formula, space group, method, result
RbNiBr3, P63/mmc, r2SCAN+U+rVV10, unit-cell volume (Z = 2) 284.1 Å³; volume per atom 28.41 Å³
double perovskite Ba2ScNbO6, Fm-3m, GGA-PBEsol, unit cell volume (Z = 4) 549.5 Å³; volume per atom 13.74 Å³
Co2Sn3, P-3m1, SevenNet-l3i5 (machine-learned potential), volume of the unit cell (Z = 1) 91.59 Å³; volume per atom 18.32 Å³
IPS, P3m1, HSE06+D3, volume of the unit cell (3 atoms) 73.62 Å³